r2SCAN meta-GGA run on MgPd (space group P4/mmm) finished: cell volume V (2 atoms) = 31.38 Å³, volume per atom = 15.69 Å³
r2SCAN meta-GGA run on MnRhZn4 (space group Immm) finished: cell volume V (12 atoms) = 164.9 Å³, volume per atom = 13.74 Å³
r2SCAN meta-GGA run on GaAs (space group P2/m) finished: cell volume V = 37.42 Å³, number of formula units Z = 1, volume per atom = 18.71 Å³
DFT (PBEsol) run on B1 cadmium monoxide finished: cell volume V = 102.9 Å³, number of atoms in the cell = 8
DFT (PBE) run on InGaN2 (space group P3m1) finished: cell volume V = 56.03 Å³, number of formula units Z = 1
r2SCAN meta-GGA run on Ba7Ca (space group Fm-3m) finished: cell volume V (32 atoms) = 2040 Å³
r2SCAN meta-GGA run on YI3 (space group R-3c) finished: cell volume V (hexagonal axes, 24 atoms) = 1016 Å³
HISS run on V3C (space group Pnma) finished: cell volume V = 168.5 Å³, number of formula units Z = 4
HSE06 hybrid DFT run on FeB-type YPt (space group Pnma) finished: cell volume V = 176.5 Å³, number of atoms in the cell = 8, volume per atom = 22.06 Å³
r2SCAN meta-GGA run on MnAu8Cu2 (space group C2/m) finished: cell volume V (Z = 2) = 358.8 Å³
r²SCAN+rVV10 run on BaAu2GeS4 (space group I222) finished: cell volume V = 394.2 Å³, number of atoms in the cell = 16
r²SCAN+U run on TlBa4Mo5O20 (space group I4_1/a) finished: cell volume V = 1952 Å³, number of atoms in the cell = 120